Computed values

## Sc₅Ti₄N₇ [R3̄m, rhombohedral]
r²SCAN results
volume of the conventional unit cell (hexagonal axes, Z = 3): 565.9 Å³

## Ca₂Pd₃Sb₄ [I4/mmm, tetragonal]
r²SCAN results
volume of the conventional unit cell: 845.6 Å³
number of atoms in the cell: 36
volume per atom: 23.49 Å³

## CaPdBN [P4/nmm, tetragonal]
GGA-PBEsol results
volume of the conventional unit cell (Z = 2): 105.6 Å³

## Ga₃AlP₂Sb₂ [P3m1, trigonal]
HISS results
volume of the conventional unit cell: 192.4 Å³
number of formula units Z: 1